| formula | symmetry | functional | result |
|---|---|---|---|
| Sn3Nb2Hf3 | P63/mcm | r2SCAN | cell volume V (Z = 2) 333.3 Å³ |
| MgNbOs2C4 | P4mm | PET-OMat-S (machine-learned potential) | cell volume V 96.32 Å³; number of formula units Z 1 |
| YOsIr | Amm2 | r2SCAN | cell volume V 428.9 Å³; number of atoms in the cell 24 |
| V4Si5As3 | P4mm | r2SCAN | cell volume V 168.7 Å³; number of formula units Z 1 |
| ZnGeN2 | P3m1 | PBE | cell volume V 48.48 Å³; number of formula units Z 1; volume per atom 12.12 Å³ |
| Sn2HgMgP4 | I-4 | PBEsol | cell volume V 398.4 Å³; number of formula units Z 2 |
| AlNaTe3 | Pnma | r2SCAN+rVV10 | cell volume V (Z = 4) 650.2 Å³; volume per atom 32.51 Å³ |
| NaSr3Nb6W3Te3O36 | P1 | r2SCAN | cell volume V 699.4 Å³; number of formula units Z 1 |
| As | Cmce | PBEsol+D3(BJ) | cell volume V 161.2 Å³; number of atoms in the cell 8 |
| α-CTa2 | - | PBE | cell volume V 41.96 Å³; number of atoms in the cell 3 |
| InPd4Y5 | P4/mmm | PBEsol | cell volume V 217.1 Å³; number of formula units Z 1; volume per atom 21.71 Å³ |
| TlAg2PO4 | I-42m | HSEsol | cell volume V (16 atoms) 232.4 Å³; volume per atom 14.52 Å³ |
| RbAsBr4 | Cmcm | r2SCAN+rVV10 | cell volume V 808.6 Å³; number of formula units Z 4 |
| GaTlSSe | P63mc | r2SCAN+D3(BJ)-ATM | cell volume V (Z = 2) 207.3 Å³ |
| Sr3Cu2Ge4 | C2/m | r2SCAN | cell volume V 427.5 Å³; number of atoms in the cell 18 |
| AlN | F-43m | r2SCAN | cell volume V (8 atoms) 83.44 Å³ |